Simulation summary

ZnPt₅P (space group No. 123) | HSEsol | lowest optical phonon at the zone centre (negative if imaginary): 65.68 cm⁻¹
Fr₂Zn₃S₄ (space group No. 72) | r2SCAN+rVV10 | mean Bader charge (Fr): 0.82 e | mean Bader charge (Zn): 0.92 e | mean Bader charge (S): -1.10 e
Ag₂GeTe₃ (space group No. 9), holes | r2SCAN + SOC (remark: The undoped crystal's own electrons and holes change the coefficient by 10 μV/K or more up to 10¹⁹ per cm³ at 300 K, up to 10¹⁹ at 600 K and up to 10²⁰ at 900 K, and the second set's often at heavier doping and lower temperature too. Those values, of which some even have their sign reversed, hang on the gap, and on giving electrons and holes the same relaxation time. r2SCAN usually makes a gap too narrow. HSE06 gives these bands a gap of 0.27 eV) | Seebeck coefficient at 300 K (doping 1e+18 per cm³): 47 μV/K | Seebeck coefficient at 300 K (doping 1e+19 per cm³): 206 μV/K | Seebeck coefficient at 300 K (doping 1e+20 per cm³): 107 μV/K | Seebeck coefficient at 300 K (doping 1e+21 per cm³): 37 μV/K
AgTi₂Te₄ (space group No. 10) | r2SCAN+rVV10 | magnetic moment: 0.0 μB per atom